Compound; Symmetry; Functional; Result
ZrPt5Cu2; I4/mmm, #139; EAM (force field); unit cell volume (16 atoms) 237.9 Å³
Y2CI2; R-3m, #166; r2SCAN+rVV10; "unit cell volume (hexagonal axes) 404.1 Å³; number of formula units Z 3"
NaCu2O2; Pnma, #62; r2SCAN meta-GGA; unit cell volume (20 atoms) 236.6 Å³
K2AuLiS2; C2/m, #12; r2SCAN+D3(BJ); "cell volume 332.2 Å³; number of formula units Z 2"